When Li3N [P6/mmm] is calculated with r2SCAN meta-GGA, the cell volume is 43.52 Å³, the number of atoms in the cell is 4 and the volume per atom is 10.88 Å³.
When Ta2Nb2V2AsP5 [Cm] is calculated with SevenNet-0 (machine-learned potential), the cell volume V (24 atoms) is 371.6 Å³.
We ran r²SCAN+rVV10 on rhombohedral Tl4Y3NpTe8 [R-3m] and found that its unit cell volume (hexagonal axes) is 1657 Å³ and its number of formula units Z is 3.
When MoCu [P4/mmm] is calculated with MACE-MPA-0 (machine-learned potential), the unit cell volume is 27.79 Å³, the number of atoms in the cell is 2 and the volume per atom is 13.90 Å³.